{"compound": "rock-salt lead(II) telluride", "space_group": "Fm-3m, cubic", "method": "LDA", "unit cell volume (Z = 4) [Å³]": 257.7, "volume per atom [Å³]": 32.22}
{"compound": "(NO)(AsF6)", "space_group": "P1", "method": "r²SCAN+rVV10", "volume of the conventional unit cell [Å³]": 108.9, "number of atoms in the cell": 9, "volume per atom [Å³]": 12.10}